First-principles data

At the r2SCAN+rVV10 level, orthorhombic BaGa2Se4 (Cccm, no. 66) shows a mean Bader charge (Ba) of 1.50 e, a mean Bader charge (Ga) of 1.08 e and a mean Bader charge (Se) of -0.92 e. At the r²SCAN level, hexagonal Ga3Mg3PtSi2 (P-62m, no. 189) shows a field gradient Vzz (Mg) of -0.76 ×10²¹ V/m², a field gradient's asymmetry (Mg) of 0.20, a quadrupole coupling size (Mg) of 3.64 MHz, a highest NQR line (Mg) of 1.09 MHz, a field gradient Vzz (Ga) of -2.83 ×10²¹ V/m² and a field gradient's asymmetry (Ga) of 0.86. According to r2SCAN+rVV10, Immm CsS(010) on R-3 Te4O9(0001) has a work of separation of 0.36 J/m², a shortest distance across of 2.76 Å and an interface dipole of -0.18 eV. According to r²SCAN, monoclinic BEL (La2Be2O5) (C2/c, no. 15) has a field gradient Vzz (La) of 17.0 ×10²¹ V/m², a field gradient's asymmetry (La) of 0.69, a quadrupole coupling size (La) of 84.7 MHz, a highest NQR line (La) of 17.2 MHz, a field gradient Vzz (Be) of -0.30 ×10²¹ V/m² and a field gradient's asymmetry (Be) of 0.34. According to r²SCAN, orthorhombic Al2AuGaLa (Imm2, no. 44) has a theoretical band gap of 0.0 eV. According to r²SCAN, orthorhombic Ca2InSn3 (Cmmm, no. 65) has a volume of 27 Å³/atom. At the LDA level, tetragonal Ag3Al2Cu (P4mm, no. 99) shows a density of states within about 0.2 eV of the Fermi level of 0.249 states/eV per atom. At the rev-vdW-DF2 level, trigonal Pt3S4Se6Ti2 (P3m1, no. 156) shows a density of states within about 0.4 eV of the Fermi level of 0.384 states/eV per atom. At the r2SCAN with HSE06 band edges level, O vacancy in YScO2Se (P21/m) (site 2e at 0.97 0.25 0.1) (remark: further charges may be stable) shows a zero phonon line (hole capture at charge +1) of 1.87 eV, a mean phonon energy (hole capture at charge +1) of 44 meV and a classical barrier to nonradiative capture (hole capture at charge +1) of 0.11 eV. According to r2SCAN+U, monoclinic Co3F4O2 (C2/m, no. 12) has a net moment of 0.1 μB/atom. At the rMS-RPBEl level, trigonal Be5CdTe6 (P31m, no. 157) shows a theoretical smallest direct gap of 2.527 eV. According to r²SCAN, orthorhombic GaRhY (Pnma, no. 62) has a mean Bader basin volume (Y) of 15.5 Å³, a mean Bader basin volume (Rh) of 23.6 Å³ and a mean Bader basin volume (Ga) of 17.7 Å³. At the LDA level, monoclinic C16H10ZnN4S4 (C2, no. 5) (+2% biaxial strain in the (010) plane) (remark: doubtful) shows a mean electron mass of 2.48 m_e. At the r2SCAN + spin-orbit coupling level, trigonal CdCl6IrK (P312, no. 149) shows a valence spin splitting of 57 meV and a conduction spin splitting of 13 meV. According to r²SCAN, Cs2Al2GeSi (P4mm) has a width of hyperbolic range of 0.28 eV and a mean interband ε2 from 800 to 2500 nm of 3.6. At the HSE06 level, Cd-site In (In_{Cd}) in tetragonal BeCd4Se5 (I-4, no. 82) shows a transition level above valence band (+1/0) of 1.95 eV and a transition level below conduction band (+1/0) of 0.02 eV. At the HSEsol level, cubic TaVW2 (Fm-3m, no. 225) shows a theoretical band gap of 0.0 eV. At the r²SCAN level, tetragonal NbTiZn2 (P4/mmm, no. 123) shows an interband ε2 (0.5 eV) of 68, an interband ε2 (0.75 eV) of 41, an interband ε2 (1 eV) of 30, an interband ε2 (1.25 eV) of 23, an interband ε2 (1.5 eV) of 19 and an interband ε2 (2 eV) of 18. According to PET-MAD-S 1.6 (machine-learned potential), LuWF6 (Fm-3m) (on the lattice of ScWF6) has an elastic constant C11 of 367.0 GPa, an elastic constant C12 of 18.12 GPa and an elastic constant C44 of -2.08 GPa. According to vdW-DF3-opt1, tetragonal Mo2Ti3 (I4/mmm, no. 139) has an energy of formation of -0.1 eV/atom. At the HSE06 level, monoclinic CsGaORb2S2 (P2_1/c, no. 14) (temperature: 300) shows a lattice thermal conductivity in its best direction at 300 K by the Boltzmann equation in HSE06 of 0.40 W/(m K), a mean lattice thermal conductivity with one isotope of each element at 300 K by the Boltzmann equation in HSE06 of 0.37 W/(m K), a share of the heat-carrying phonons' scattering that is by four-phonon collisions at 300 K by the Boltzmann equation in HSE06 of 19.6 %, a free path beyond which half of the heat is carried at 300 K by the Boltzmann equation in HSE06 of 5.4 nm, a lattice thermal conductivity along a at 300 K by the Boltzmann equation in HSE06 of 0.38 W/(m K) and a lattice thermal conductivity along b at 300 K by the Boltzmann equation in HSE06 of 0.33 W/(m K). At the r²SCAN level, orthorhombic B7CrHo3 (Cmcm, no. 63) (remark: 4f levels left out) shows a theoretical band gap of 0.0 eV. At the r²SCAN level, orthorhombic AlIr2NiTi3Zn2 (Amm2, no. 38) shows a volume of 14 Å³/atom. At the r²SCAN level, rhombohedral LaMnNi2 (R-3m, no. 166) shows a resistivity times mean free path along worst axis of 28.1 ×10⁻¹⁶ Ω m².